CsNdHgPo3 (No. 63)
functional: r²SCAN+rVV10
remark: 4f moments left out
magnetic moment: 0.00 μB/formula unit

Mn4Al5Si3 (No. 8)
functional: r²SCAN
magnetic moment: 0.00 μB per formula unit

RbTaS3 (No. 33)
functional: r²SCAN
magnetic moment: 0.00 μB per formula unit

Ca2CuF8 (No. 12)
functional: LC-ωPBE
remark: other calculations of this phase find no net moment
total magnetic moment per formula unit: 1.00 μB

Cs2K2PdTe2Cl2 (No. 55)
functional: r²SCAN+rVV10
magnetic moment per formula unit: 0.00 μB

zinc hydroxide (Zn(OH)2) (No. 19)
functional: r²SCAN
total magnetic moment: 0.00 μB/formula unit

Co2NiPO7 (No. 8)
functional: PBE+U
total spin moment per formula unit: 0.00 μB

Fe2Sn (No. 164)
functional: TASK
remark: another spin order may be lower
total magnetization per formula unit: 4.99 Bohr magnetons